Computed values

## diamond cubic Si (space group #227), defect pair of a native Si interstitial and Zn at a substitutional site
HSE results
remark: Zn_Si–Si_i(+2) has rearranged away from the named sites
total magnetization for charge state q = +2: 0 Bohr magnetons

## wurtzite ZnO (space group P63mc), Cl on O's site next to Si on Zn's site
HSE results
total magnetization for charge state q = +3: 0 Bohr magnetons

## monoclinic HfO2 (space group P21/c), Zr on Hf's site next to a vacancy of Hf
HSE results
remark: Zr_Hf–v_Hf(-4) may not be converged
total magnetization for charge state q = -4: 0 Bohr magnetons

## zinc-blende GaSb (space group F-43m), Ga on Sb's site next to Te on Sb's site
HSE results
total magnetization for charge state q = -1: 0 Bohr magnetons

## rhombohedral LaAlO3 (space group R-3c), N on O's site next to a vacancy of O
HSE results
total magnetization for charge state q = +3: 0 Bohr magnetons
total magnetization for charge state q = +2: 1 Bohr magnetons
total magnetization for charge state q = +1: 0 Bohr magnetons
total magnetization for charge state q = 0: 1 Bohr magnetons
total magnetization for charge state q = -1: 0 Bohr magnetons

## zinc-blende CdTe (space group #216), defect pair of a P atom occupying a Te lattice site and a Na atom occupying a Cd lattice site
HSE results
total magnetization for charge state q = -1: 1 Bohr magnetons
total magnetization for charge state q = -2: 0 Bohr magnetons

## wurtzite GaN (space group P63mc), In on Ga's site next to Si on Ga's site
HSE results
total magnetization for charge state q = +1: 0 Bohr magnetons

## 4H-SiC, defect pair of a C-on-Si antisite defect and an As atom occupying a Si lattice site
HSE results
total magnetization for charge state q = +1: 0 Bohr magnetons

## cubic BN, defect pair of a missing B atom and a Be atom occupying a B lattice site
HSE results
remark: Be_B–v_B(-4) may not be converged; Be_B–v_B can rearrange into a lower defect
total magnetization for charge state q = -4: 0 Bohr magnetons

## CuAu-type In0.5Ga0.5As, defect pair of a missing Ga atom and a Si atom occupying a Ga lattice site, ordered alloy structure
HSE results
remark: Si_Ga–v_Ga can rearrange into a lower defect
total magnetization for charge state q = -1: 1 Bohr magnetons

## β-Si3N4 (space group #176), defect pair of O in an interstitial position and O in an interstitial position
HSE results
remark: O_i–O_i(-4) may not be converged; O_i–O_i can rearrange into a lower defect
total magnetization for charge state q = -4: 0 Bohr magnetons

## hexagonal La2O3, defect pair of a Zr atom occupying a La lattice site and a Ge atom occupying a La lattice site
HSE results
remark: the host may rearrange around Ge_La–Zr_La(+3)
total magnetization for charge state q = +3: 1 Bohr magnetons